Computed values

Calculations on the V_{O} (q = 0) defect in Li3Cu2O4 (space group C2/m) (site 4i at 0.44 0 0.16, O-rich) with r2SCAN (remark: Another defect let the crystal relax to a form that is 2 meV per atom lower, so the crystal may be unstable, though in a metal so small a gain may come from the sampling of k-points) yield an unrelaxed defect formation energy of 2.96 eV.
Calculations on BaTlBi (space group P3m1) with r²SCAN+rVV10 yield a net spin moment of 0.00 μ_B/atom.
Calculations on Cs2TlAlF6 (space group Fm-3m) with r2SCAN yield a B/G of 2.47, a speed of sound (longitudinal) of 3.48 km s⁻¹, a shear wave velocity of 1.78 km s⁻¹, an average speed of sound of 2.00 km s⁻¹, a Debye temperature (ΘD) of 225 K and a minimum lattice thermal conductivity of 0.56 W/m·K.
Calculations on TiMnMo (space group Imma) with PET-OMat-S (machine-learned potential) yield a lowest zone-centre optic mode frequency (negative when imaginary) of 131.1 cm⁻¹.
Calculations on the Sb_{Sn} defect in Cu2CdSnSe2S2 (space group C2) (in the growth that favours it most) with r²SCAN with HSE06 band edges yield a ΔEf(q = +1) with the Fermi energy at the VBM of 0.27 eV, a ΔEf(q = 0) with the Fermi energy at the VBM of 0.91 eV and a ΔEf(q = -1) with the Fermi energy at the VBM of 1.93 eV.
With r2SCAN, we obtain for Zr2IrPtGeSb (space group Pmm2) a cell volume per atom of 20.4 A^3/atom.
With r²SCAN+rVV10, we obtain for AlSbTe3 (space group P21/m) an E above hull of 113 meV per atom, a crystal binding energy relative to isolated atoms of 3.02 eV per atom, a volumetric mass density of 4.98 g/cm^3 and a formation energy E_f calculated with spin–orbit coupling (SOC) of -0.206 eV per atom.
Calculations on half-Heusler yttrium palladium bismuthide (at 600 K) with r2SCAN yield a cutoff frequency for 50% of the phonon heat transport of 49 cm⁻¹ and a cutoff frequency for 90% of the phonon heat transport of 85 cm⁻¹.
With HSE06, we obtain for the C_{P} defect in CdZnGe2P4 (space group I-4) a (+/0) defect level above the top of the valence band of 0.00 eV, a (+/0) defect level below the bottom of the conduction band of 1.84 eV, a (0/-) defect level above the top of the valence band of 0.03 eV and a (0/-) defect level below the bottom of the conduction band of 1.82 eV.
With r²SCAN+rVV10 with HSE06 band edges, we obtain for a cubic K2O(111)/cubic ZnSe(110) stack a valence-band edge of K2O above that of ZnSe of 1.89 eV and a conduction-band edge of K2O above that of ZnSe of 2.76 eV.
Calculations on MnAlPa2O8 (space group C2/m) with r2SCAN yield a theoretical smallest direct gap of 2.27 eV and a theoretical Eg (with SOC) of 2.04 eV.
With r2SCAN, we obtain for wurtz-stannite AgCd2GaS4 a high-frequency dielectric constant ε∞ of 5.72, a lattice contribution to the static dielectric constant of 3.24, an optical index n of 2.39, a Δn of 0.033, a sub-bandgap reflectance of 0.168 and an optical polarizability of 27.4 Å³ per formula unit.
With r2SCAN, we obtain for Ti2VAu (space group P4/mmm) a total DOS at the Fermi energy calculated with SOC of 0.79 per eV per atom.
Calculations on Nb3IrN (space group Cmcm) with r2SCAN yield an unscreened Drude plasma energy of 3.62 eV, a minimum Drude plasma frequency over polarization directions of 3.27 eV, a position of the lowest plasmon resonance of 15.35 eV, a −ε′/ε″ (633 nm) of 0.00, a percentage of solar radiation absorbed by an opaque slab of 38 % and a VLT (10 nm film) of 17 %.
Calculations on CdMn5Cl12 (space group C2/m) with r²SCAN+U+rVV10 yield a net spin moment of 0.28 μ_B/atom.
With r²SCAN with HSE06 band edges, we obtain for the F_{i} defect in LiCaTmF6 (space group P42nm) (in the growth that favours it most) a defect formation energy at mid-gap of -1.88 eV.